Rb4KPu3O12 (Im-3m, no. 229) by DFT (r2SCAN) → volume of the unit cell 668.0 Å³, number of formula units Z 2
MgGa2SnO6 (P-3m1, no. 164) by DFT (LDA) (remark: doubtful: it relaxed to a cell whose proportions differ from the given one's by over 8%) → unit-cell volume (10 atoms) 112.4 Å³, volume per atom 11.24 Å³
Mg3GaN (Pm-3m) by r²SCAN+rVV10 → unit cell volume (Z = 1) 76.75 Å³, volume per atom 15.35 Å³
Be2Zn (Fd-3m) by DFT (LDA) → unit cell volume (Z = 8) 223.6 Å³
SrSc2HfO6 (P-3m1, no. 164) by DFT (LDA) → cell volume V 129.9 Å³, number of formula units Z 1
WMoIrCo (Pmmm, no. 47) by r²SCAN+rVV10 → conventional cell volume 55.01 Å³, number of atoms in the cell 4
Mg3PCl3 (Pm-3m, no. 221) by DFT (PBEsol) → conventional cell volume 139.9 Å³, number of formula units Z 1
Th5Sn3 (P6_3/mcm, no. 193) by PET-OMat-S (machine-learned potential) → unit-cell volume (Z = 2) 500.3 Å³, volume per atom 31.27 Å³